DFT results

We ran SevenNet-l3i5 (machine-learned potential) on V₂Co₃Rh₃ [R3̄m] (1 + 1 superlattice) and found that its Voigt–Reuss–Hill shear modulus is 89.38 GPa, its E_Hill is 236.5 GPa, its isotropic Poisson ratio (VRH) is 0.323, its v_L (polycrystal) is 5.965 km s⁻¹, its transverse acoustic velocity v_T in polycrystalline form is 3.050 km s⁻¹ and its θ_D from the mean sound velocity is 436.1 K.